Computed values

* TaPtGa (F-43m), holes: r²SCAN + spin-orbit coupling (remark: The undoped crystal's own electrons and holes change the coefficient by 10 μV/K or more up to 10¹⁸ per cm³ at 900 K, and the second set's often at heavier doping and lower temperature too. Those values hang on the gap, and on giving electrons and holes the same relaxation time. HSE06 gives these bands a gap of 1.49 eV) peak τ-scaled power factor σS²/τ at 300 K 20 ×10¹⁰ W/(m K² s), peak τ-scaled power factor σS²/τ at 600 K 66 ×10¹⁰ W/(m K² s), peak τ-scaled power factor σS²/τ at 900 K 110 ×10¹⁰ W/(m K² s)
* triclinic Au2PdF6 (P-1), electrons in the conduction band: HSE06 + spin-orbit coupling peak τ-scaled power factor σS²/τ at 300 K 13 ×10¹⁰ W/(m K² s), peak τ-scaled power factor σS²/τ at 600 K 27 ×10¹⁰ W/(m K² s), peak τ-scaled power factor σS²/τ at 900 K 33 ×10¹⁰ W/(m K² s)
* tetragonal aluminium thiophosphate (P-42c), electrons in the conduction band: HSE06 + spin-orbit coupling peak τ-scaled power factor σS²/τ at 300 K 4.8 ×10¹⁰ W/(m K² s), peak τ-scaled power factor σS²/τ at 600 K 11 ×10¹⁰ W/(m K² s), peak τ-scaled power factor σS²/τ at 900 K 16 ×10¹⁰ W/(m K² s)
* A-type Y2O3 (P-3m1), holes: r²SCAN + spin-orbit coupling peak τ-scaled power factor σS²/τ at 300 K 13 ×10¹⁰ W/(m K² s), peak τ-scaled power factor σS²/τ at 600 K 38 ×10¹⁰ W/(m K² s), peak τ-scaled power factor σS²/τ at 900 K 60 ×10¹⁰ W/(m K² s)
* layered perovskite Ti3Ag2La2O10, electrons in the conduction band: HSE06 + spin-orbit coupling peak τ-scaled power factor σS²/τ at 300 K 4.1 ×10¹⁰ W/(m K² s), peak τ-scaled power factor σS²/τ at 600 K 12 ×10¹⁰ W/(m K² s), peak τ-scaled power factor σS²/τ at 900 K 22 ×10¹⁰ W/(m K² s)
* monoclinic SnAlInF6 (Cm), electrons in the conduction band: HSE06 + spin-orbit coupling peak τ-scaled power factor σS²/τ at 300 K 9.7 ×10¹⁰ W/(m K² s), peak τ-scaled power factor σS²/τ at 600 K 29 ×10¹⁰ W/(m K² s), peak τ-scaled power factor σS²/τ at 900 K 47 ×10¹⁰ W/(m K² s)
* ZnGeSe2 (P3m1), holes: HSE06 + spin-orbit coupling max. power factor/τ (Seebeck magnitude ≥ 100 μV/K, T = 300 K) 9.8 ×10¹⁰ W/(m K² s)
* tetragonal SnIn2MgAs4 (I-42m), electrons in the conduction band: HSE06 + spin-orbit coupling max. power factor/τ (Seebeck magnitude ≥ 100 μV/K, T = 900 K) 4.8 ×10¹⁰ W/(m K² s)
* C6H6CdINO3 (P-1), holes: r²SCAN + spin-orbit coupling (remark: The holes are so heavy that they may hop rather than move in bands, which the calculation assumes) peak τ-scaled power factor σS²/τ at 300 K 2.4 ×10¹⁰ W/(m K² s), peak τ-scaled power factor σS²/τ at 600 K 1.8 ×10¹⁰ W/(m K² s), peak τ-scaled power factor σS²/τ at 900 K 1.7 ×10¹⁰ W/(m K² s)
* trigonal HfSc2Ag2S6 (P-31m), electrons in the conduction band: HSE06 + spin-orbit coupling peak τ-scaled power factor σS²/τ at 300 K 15 ×10¹⁰ W/(m K² s), peak τ-scaled power factor σS²/τ at 600 K 36 ×10¹⁰ W/(m K² s), peak τ-scaled power factor σS²/τ at 900 K 58 ×10¹⁰ W/(m K² s)
* rhombohedral MoSc6O12 (R-3), electrons in the conduction band: HSE06 + spin-orbit coupling (remark: The electrons are so heavy that they may hop rather than move in bands, which the calculation assumes) peak τ-scaled power factor σS²/τ at 300 K 6.9 ×10¹⁰ W/(m K² s), peak τ-scaled power factor σS²/τ at 600 K 6.1 ×10¹⁰ W/(m K² s), peak τ-scaled power factor σS²/τ at 900 K 6.1 ×10¹⁰ W/(m K² s)
* hexagonal SmCsS2 (P63/mmc), p-type transport: HSE06 hybrid DFT peak τ-scaled power factor σS²/τ at 300 K 13 ×10¹⁰ W/(m K² s), peak τ-scaled power factor σS²/τ at 600 K 27 ×10¹⁰ W/(m K² s), peak τ-scaled power factor σS²/τ at 900 K 45 ×10¹⁰ W/(m K² s)
* monoclinic YSeO4F (C2/m), p-type transport: HSE06 + spin-orbit coupling (remark: The holes are so heavy that they may hop rather than move in bands, which the calculation assumes) peak τ-scaled power factor σS²/τ at 300 K 11 ×10¹⁰ W/(m K² s), peak τ-scaled power factor σS²/τ at 600 K 11 ×10¹⁰ W/(m K² s), peak τ-scaled power factor σS²/τ at 900 K 12 ×10¹⁰ W/(m K² s)
* trigonal Bi2SrO6 (P-31m), electrons in the conduction band: HSE06 + spin-orbit coupling peak τ-scaled power factor σS²/τ at 300 K 2.7 ×10¹⁰ W/(m K² s), peak τ-scaled power factor σS²/τ at 600 K 7.2 ×10¹⁰ W/(m K² s), peak τ-scaled power factor σS²/τ at 900 K 13 ×10¹⁰ W/(m K² s)
* monoclinic Hg2Cr2O8·H2O (C2/c), electrons in the conduction band: r²SCAN + spin-orbit coupling peak τ-scaled power factor σS²/τ at 300 K 14 ×10¹⁰ W/(m K² s), peak τ-scaled power factor σS²/τ at 600 K 16 ×10¹⁰ W/(m K² s), peak τ-scaled power factor σS²/τ at 900 K 16 ×10¹⁰ W/(m K² s)
* DyNiSb (F-43m), electrons: HSE06 hybrid DFT peak τ-scaled power factor σS²/τ at 300 K 21 ×10¹⁰ W/(m K² s), peak τ-scaled power factor σS²/τ at 600 K 53 ×10¹⁰ W/(m K² s), peak τ-scaled power factor σS²/τ at 900 K 89 ×10¹⁰ W/(m K² s)
* orthorhombic Al2Fe3Si4 (Cmcm), p-type transport: r²SCAN + spin-orbit coupling (remark: The undoped crystal's own electrons and holes change the coefficient by 10 μV/K or more up to 10²¹ per cm³ at 300 K, up to 10²¹ at 600 K and up to 10²¹ at 900 K, and the second set's often at heavier doping and lower temperature too. Those values hang on the overlap, and on giving electrons and holes the same relaxation time) peak τ-scaled power factor σS²/τ at 300 K 0.0022 ×10¹⁰ W/(m K² s), peak τ-scaled power factor σS²/τ at 600 K 0.087 ×10¹⁰ W/(m K² s), peak τ-scaled power factor σS²/τ at 900 K 0.62 ×10¹⁰ W/(m K² s)
* orthorhombic NbAgS3 (Cmcm), electrons in the conduction band: r²SCAN + spin-orbit coupling (remark: The undoped crystal's own electrons and holes change the coefficient by 10 μV/K or more up to 10²⁰ per cm³ at 300 K, up to 10²⁰ at 600 K and up to 10²⁰ at 900 K, and the second set's often at heavier doping and lower temperature too. Those values, of which some even have their sign reversed, hang on the overlap, and on giving electrons and holes the same relaxation time. r2SCAN can close a real gap. HSE06 gives these bands a gap of 0.29 eV) max. power factor/τ (Seebeck magnitude ≥ 100 μV/K, T = 900 K) 18 ×10¹⁰ W/(m K² s)
* Cu2InGaO4 (P-3m1), electrons: HSE06 + spin-orbit coupling peak τ-scaled power factor σS²/τ at 300 K 2.8 ×10¹⁰ W/(m K² s), peak τ-scaled power factor σS²/τ at 600 K 7.6 ×10¹⁰ W/(m K² s), peak τ-scaled power factor σS²/τ at 900 K 13 ×10¹⁰ W/(m K² s)
* monoclinic Rb3VO8C (Cm), electrons in the conduction band: r²SCAN + spin-orbit coupling (remark: The electrons are so heavy that they may hop rather than move in bands, which the calculation assumes) peak τ-scaled power factor σS²/τ at 300 K 3.5 ×10¹⁰ W/(m K² s), peak τ-scaled power factor σS²/τ at 600 K 2.5 ×10¹⁰ W/(m K² s), peak τ-scaled power factor σS²/τ at 900 K 1.8 ×10¹⁰ W/(m K² s)
* rhombohedral Mg2Cu3SbO6 (R-3c), p-type transport: HSE06 + spin-orbit coupling peak τ-scaled power factor σS²/τ at 300 K 24 ×10¹⁰ W/(m K² s), peak τ-scaled power factor σS²/τ at 600 K 57 ×10¹⁰ W/(m K² s), peak τ-scaled power factor σS²/τ at 900 K 75 ×10¹⁰ W/(m K² s)
* tetragonal dipotassium tetrafluorozincate (I4/mmm), electrons in the conduction band: r²SCAN + spin-orbit coupling peak τ-scaled power factor σS²/τ at 300 K 3.0 ×10¹⁰ W/(m K² s), peak τ-scaled power factor σS²/τ at 600 K 8.5 ×10¹⁰ W/(m K² s), peak τ-scaled power factor σS²/τ at 900 K 15 ×10¹⁰ W/(m K² s)
* triclinic MgBi2F12 (P-1), p-type transport: r²SCAN + spin-orbit coupling (remark: The holes are so heavy that they may hop rather than move in bands, which the calculation assumes) peak τ-scaled power factor σS²/τ at 300 K 5.8 ×10¹⁰ W/(m K² s), peak τ-scaled power factor σS²/τ at 600 K 6.9 ×10¹⁰ W/(m K² s), peak τ-scaled power factor σS²/τ at 900 K 6.5 ×10¹⁰ W/(m K² s)
* CuBe2GaS4 (I-42m), holes: r²SCAN + spin-orbit coupling peak τ-scaled power factor σS²/τ at 300 K 19 ×10¹⁰ W/(m K² s), peak τ-scaled power factor σS²/τ at 600 K 48 ×10¹⁰ W/(m K² s), peak τ-scaled power factor σS²/τ at 900 K 61 ×10¹⁰ W/(m K² s)